Calculated properties

r2SCAN predicts that a (100)-oriented tetragonal SrCu2SiS4 surface (I-42m, tetragonal) (terminated by 2 S, with SrCu2Si beneath) has an out-of-plane displacement of outer sulfur atoms (positive away from the slab centre) of 0.07 Å.